Simulation summary

With r2SCAN+rVV10, we obtain for orthorhombic Sr3 Te4 Y1 in Cmmm an electronic density of states at the Fermi level N(EF) of 0.30 per eV per atom.